Calculated properties

| crystal | symmetry | case | theory | result |
|---|---|---|---|---|
| ilmenite-type LiTaO3 | - | - | r2SCAN | specific heat at constant volume at 298 K 0.400 J/(g K) |
| CrSbSe | P213 | T = 600 K | r2SCAN | median mean free path of heat carriers 62 nm; median v_g (heat carriers) 2.4 km s⁻¹; thermal-conductivity-weighted median phonon lifetime 22 ps |